DFT results

trigonal PdNi$_6$Si$_4$ (P3m1) / MACE-MPA-0 (machine-learned potential) / unit-cell volume (Z = 1): 135.9 Å³
orthorhombic Rb$_2$K$_2$Sr$_3$CaAs$_4$ (Fmm2) / optB88-vdW / cell volume (48 atoms): 1826 Å³
cubic ZnAl$_5$S$_8$ (F$\bar{4}$3m) / DFT (r2SCAN) / unit cell volume: 1006 Å³ / number of formula units Z: 4
trigonal CdSb$_2$ (P$\bar{3}$m1) / r²SCAN+rVV10 / unit cell volume: 82.98 Å³ / number of formula units Z: 1 / volume per atom: 27.66 Å³
TiN / revPBE / volume of the conventional unit cell: 78.15 Å³ / number of formula units Z: 4
orthorhombic RbZnNpS$_3$ (Cmcm) / r²SCAN+rVV10 / conventional cell volume: 633.6 Å³ / number of formula units Z: 4
WMoSTe3 (P21/m) / DFT (LDA) / volume of the conventional unit cell (12 atoms): 272.2 Å³
rhombohedral V$_4$Mo (R$\bar{3}$m) / DFT (r2SCAN) / unit cell volume (hexagonal axes, 15 atoms): 205.3 Å³ / volume per atom: 13.69 Å³
AuCd-type MoIr / DFT-PBEsol / cell volume: 58.16 Å³ / number of atoms in the cell: 4 / volume per atom: 14.54 Å³
Al3BS6 (Cm) / DFT (r2SCAN) / unit cell volume (Z = 2): 458.4 Å³
cubic MgTiIrTl (F$\bar{4}$3m) / DFT-PBEsol / unit-cell volume: 267.8 Å³ / number of atoms in the cell: 16 / volume per atom: 16.74 Å³
tetragonal Rb$_3$Ca$_2$Cl$_7$ (I4/mmm) / revPBE+D3(BJ) / conventional cell volume: 782.1 Å³ / number of atoms in the cell: 24
monoclinic MoVC (P2$_1$/m) / DFT (r2SCAN) / volume of the unit cell: 69.94 Å³ / number of formula units Z: 2
AgGaTe2 (Fdd2) / PBE+D3(BJ) / cell volume V (Z = 8): 978.6 Å³
monoclinic Sr$_2$NiI (P2$_1$/m) / PET-OMat-S (machine-learned potential) / unit-cell volume: 270.5 Å³ / number of atoms in the cell: 8 / volume per atom: 33.81 Å³
rhombohedral In$_5$As$_4$Sb (R3m) / DFT-PBEsol / volume of the conventional unit cell (hexagonal axes): 883.5 Å³ / number of formula units Z: 3
monoclinic Pb$_5$SnSe$_4$S$_2$ (P2/m) / hybrid DFT (HSE06) / conventional cell volume (Z = 1): 337.0 Å³
orthorhombic YZn$_2$Al (Cmcm) / DFT-PBEsol / cell volume V (Z = 4): 289.4 Å³ / volume per atom: 18.09 Å³
tetragonal AgAlSnS$_4$ (I$\bar{4}$) / r²SCAN+rVV10 / cell volume: 330.0 Å³ / number of atoms in the cell: 14
rhombohedral K$_7$NaSn$_8$O$_{12}$ (R3) / hybrid DFT (HSE06) / volume of the conventional unit cell (hexagonal axes, 84 atoms): 1748 Å³
trigonal RuPd$_3$Co$_2$ (P3m1) / DFT-PBEsol / unit cell volume: 78.45 Å³ / number of atoms in the cell: 6
tetragonal MgLa$_2$Y (P4mm) / DFT-PBEsol / unit cell volume: 122.8 Å³ / number of atoms in the cell: 4
tetragonal Zr$_2$NiSi$_2$ (P4/mbm) / mBEEF / cell volume: 158.6 Å³ / number of formula units Z: 2
tetragonal Mg$_4$HgS$_5$ (I4/m) / r²SCAN+rVV10 / conventional cell volume: 365.6 Å³ / number of formula units Z: 2 / volume per atom: 18.28 Å³
trigonal KBaBiI$_6$ (P312) / WC / cell volume (9 atoms): 445.7 Å³
orthorhombic AuAl$_5$Si$_4$ (Cmcm) / DFT (r2SCAN) / unit cell volume (Z = 4): 745.6 Å³ / volume per atom: 18.64 Å³
Hg2BeTe3 (Imm2) / DFT (r2SCAN) / volume of the conventional unit cell: 366.6 Å³ / number of atoms in the cell: 12 / volume per atom: 30.55 Å³
tetragonal Cu$_3$AsSe$_4$ (I$\bar{4}$2m) / DFT (r2SCAN) / unit cell volume: 342.5 Å³ / number of atoms in the cell: 16
monoclinic NaLiRh$_5$CuAu$_4$In$_{20}$ (Cm) / DFT (r2SCAN) / conventional cell volume (Z = 2): 1357 Å³
hexagonal MoReTe$_4$ (P$\bar{6}$m2) / PBE+D3(BJ) / conventional cell volume: 145.3 Å³ / number of formula units Z: 1
C15 NbCo$_2$ / HSE06+D3 / cell volume: 313.7 Å³ / number of formula units Z: 8
hexagonal SrPdSb (P6$_3$/mmc) / hybrid DFT (HSE06) / volume of the unit cell (Z = 2): 165.1 Å³